Ag2MgSiSe3S (Cm) by r2SCAN meta-GGA -> isochoric heat capacity (50 K) 72.8 J/(mol K), isochoric heat capacity (100 K) 124.0 J/(mol K), isochoric heat capacity (200 K) 168.0 J/(mol K), isochoric heat capacity (298 K) 183.2 J/(mol K), isochoric heat capacity (600 K) 195.2 J/(mol K), isochoric heat capacity (1000 K) 197.6 J/(mol K)
LaOsGe3 (I4mm) by r2SCAN meta-GGA -> energy above hull 0.0 meV/atom, cohesive energy 5.30 eV/atom, states at Fermi level 0.38 per eV per atom, unenhanced Sommerfeld coefficient 4.55 mJ/(mol K²), density 9.01 g/cm³, formation energy with spin-orbit coupling -0.551 eV/atom